1. BaSn5 (P6/mmm): r2SCAN+rVV10 crystal cohesive energy 3.59 eV per atom
2. AgBiP₂Se₆ (R3̄): r2SCAN+rVV10 crystal cohesive energy 3.14 eV per atom